| compound | symmetry | system | theory | 600 K Seebeck coefficient when doped to 1e+18 carriers per cubic centimeter [μV/K] | 600 K Seebeck coefficient when doped to 1e+19 carriers per cubic centimeter [μV/K] | 600 K Seebeck coefficient when doped to 1e+20 carriers per cubic centimeter [μV/K] | 600 K Seebeck coefficient when doped to 1e+21 carriers per cubic centimeter [μV/K] |
|---|---|---|---|---|---|---|---|
| SrSn(PO₄)₂ | No. 15 | p-type transport | HSE06+SOC | 716 | 518 | 323 | 146 |